crystal, space group, method, result
HgNa4P2, R-3m, optB86b-vdW, "volume of the conventional unit cell (hexagonal axes, Z = 3) 547.3 Å³"
AuTlSe2, P4/mbm, HSEsol, volume of the conventional unit cell 212.7 Å³; number of atoms in the cell 8
Ga2TeSe, R3m, PBEsol+D3, volume of the conventional unit cell (hexagonal axes) 316.8 Å³; number of formula units Z 3
MoGeSi, P-62m, r2SCAN, volume of the conventional unit cell 136.2 Å³; number of formula units Z 3; volume per atom 15.13 Å³
BiAsF10, P4/m, PBE+D3(BJ), volume of the conventional unit cell 180.0 Å³; number of formula units Z 1
PbGeSi6, Cm, r2SCAN, volume of the conventional unit cell 359.7 Å³; number of formula units Z 2
Ta2TiSi2C5, P3m1, HSE06, volume of the conventional unit cell (Z = 1) 122.9 Å³
GaIn2N3, I4/mmm, TPSS, volume of the conventional unit cell (Z = 2) 143.1 Å³
AgPdZr, I4mm, r2SCAN, volume of the conventional unit cell (Z = 2) 107.9 Å³
AlGaTl2O4, R3, HSE06, volume of the conventional unit cell (hexagonal axes) 369.6 Å³; number of atoms in the cell 24; volume per atom 15.40 Å³
Si3GeCSn, Cm, r2SCAN, volume of the conventional unit cell (24 atoms) 454.2 Å³; volume per atom 18.92 Å³
TaB2, I41/amd, r2SCAN, volume of the conventional unit cell (12 atoms) 109.2 Å³; volume per atom 9.100 Å³
GaMoTi4, P4/mcc, r2SCAN, volume of the conventional unit cell 203.0 Å³; number of atoms in the cell 12
Pb4HfTi3O12, R-3m, HSE06, volume of the conventional unit cell (hexagonal axes) 828.6 Å³; number of formula units Z 3
VRh2, I4/mmm, TM, volume of the conventional unit cell (6 atoms) 81.34 Å³
TaAu2CsTe4, P2, r2SCAN, volume of the conventional unit cell 313.2 Å³; number of formula units Z 1